Computed values

[r2SCAN+U] Rb2NiAuO4 [Cm]: mean-field critical temperature = 9.3 K, Curie–Weiss temperature = -9.3 K, magnon bandwidth = 4.8 meV, maximum spin wave speed c_max = 4.1 km s⁻¹
[DFT (r2SCAN)] TbCoSi2 [Cmcm] (remark: 4f moments left out): magnetization M = 0.00 Bohr magnetons per atom
[BKS (force field)] beta-cristobalite silicon dioxide [I-42d], +1.6% biaxial strain in the (001) plane, other dimensions held (remark: doubtful): energy difference ΔE with respect to the unstrained lattice = 9.486 meV per atom, average in-plane normal stress (+ tensile, − compressive) = 5.460 GPa
[DFT (r2SCAN)] Ni5IrIn3Sn3 [Pmm2]: mean atomic volume = 17.5 Å3/atom
[r2SCAN+rVV10] C8H10Br2Cl4N6O2Pd [P-1]: first-neighbor distance r(N–H) = 1.02 Å, first-neighbor distance r(C–H) = 1.08 Å, first-neighbor distance r(C–O) = 1.21 Å, first-neighbor distance r(C–N) = 1.32 Å, smallest carbon–carbon separation d_min = 1.36 Å, first-neighbor distance r(C–Br) = 1.88 Å
[DFT (r2SCAN)] Ti8V2Fe [C2/m]: mean Bader charge on titanium atoms = 0.54 e, mean Bader charge on vanadium atoms = -0.98 e, mean Bader charge on iron atoms = -2.37 e
[DFT (r2SCAN)] xenotime-type holmium orthoarsenate: Ho 5d orbital occupancy per atom = 1.1, Ho 5d-band center vs. VBM (occupied states) = -2.76 eV, As 4s orbital occupancy per atom = 0.5, As 4s-band center vs. VBM (occupied states) = -7.89 eV, As 4p orbital occupancy per atom = 1.2, As 4p-band center vs. VBM (occupied states) = -4.39 eV
[PBE0] rutile ZnF2 [P42/mnm]: enthalpy of formation = -2.51 eV per atom [experiment: formation enthalpy = -764.4 kJ/mol (298 K, fluorine bomb calorimetry)]
[DFT (r2SCAN)] lanthanum tungsten nitride (LaWN3) [Amm2] (remark: has imaginary modes; may be too low, without LO-TO splitting): maximum phonon wavenumber = 990 cm^-1
[HSE06 + spin-orbit coupling] LiCaN [Pnma], conduction-band electrons: thermopower at 300 K for a doping level of 1e+18 cm⁻³ = -342 μV K⁻¹, thermopower at 300 K for a doping level of 1e+19 cm⁻³ = -159 μV K⁻¹, thermopower at 300 K for a doping level of 1e+20 cm⁻³ = -44 μV K⁻¹
[DFT (r2SCAN)] Ba2CaAg2CuF14 [C2/c]: mean atomic volume = 14.1 Å3/atom
[DFT (r2SCAN)] LaRhPdSnSb [P4/nmm]: ε″ (interband, 3 eV) = 8.3, ε″ (interband, 5 eV) = 7.6